compound & space group & case & theory & 3rd-order/2nd-order force ratio in percent for thermal displacements with classical statistics & percent 4-phonon contribution to τ⁻¹ of heat-carrying phonons & off-diagonal contribution to lattice thermal conductivity in percent \\
\hline
Ba$_{2}$Fe$_{2}$O$_{13}$Ti$_{4}$ & C2/m, #12 & at 600 K & r²SCAN+U & 20 & 11 & 38 \\
Cr$_{2}$S$_{4}$Zr & C2/m, #12 & at 600 K & r²SCAN & 28 & 6 & 10 \\